PET-OMat-S (machine-learned potential) run on Mo₃Cu in No. 223 finished: unit cell volume (Z = 2) = 118.8 Å³
r2SCAN run on Fe₂Co₂Pd₄As₃P in No. 42 finished: unit cell volume = 648.1 Å³, number of formula units Z = 4
r2SCAN run on LaNi2PO in Cmcm finished: unit cell volume (20 atoms) = 274.7 Å³
PBEsol run on PrPd₂Bi in No. 225 finished: unit cell volume = 339.2 Å³, number of atoms in the cell = 16
r2SCAN run on In2PbICl5 in P1 finished: unit cell volume = 282.4 Å³, number of formula units Z = 1, volume per atom = 31.38 Å³
r2SCAN+rVV10 run on MgBeSe₂ in No. 156 finished: unit cell volume (4 atoms) = 78.36 Å³
r2SCAN+U run on double perovskite LiLa₂MoO₆ finished: unit cell volume = 252.4 Å³, number of formula units Z = 2, volume per atom = 12.62 Å³
MACE-MPA-0 (machine-learned potential) run on Zr₅Fe₄Co in No. 123 finished: unit cell volume (Z = 1) = 160.7 Å³
r2SCAN run on MoReAl2Ge2 in P4mm finished: unit cell volume = 87.48 Å³, number of atoms in the cell = 6
PBE+D3 run on MgZnO₂ in No. 160 finished: unit cell volume (hexagonal axes, 12 atoms) = 147.3 Å³
r2SCAN run on Y₂ScMgC in No. 123 finished: unit cell volume (5 atoms) = 115.2 Å³
r2SCAN+U+rVV10 run on SnTe5 in P2/m finished: unit cell volume (6 atoms) = 193.0 Å³
r2SCAN+rVV10 run on ThZn₂ in No. 191 finished: unit cell volume (3 atoms) = 63.28 Å³
r2SCAN run on Mg2Pd2Al in C2/m finished: unit cell volume (10 atoms) = 173.3 Å³
r2SCAN run on Rb₂PdGeO₄ in No. 2 finished: unit cell volume (Z = 2) = 275.4 Å³, volume per atom = 17.21 Å³
r2SCAN run on Ti₆PtAlN₂ in No. 225 finished: unit cell volume = 550.0 Å³, number of atoms in the cell = 40, volume per atom = 13.75 Å³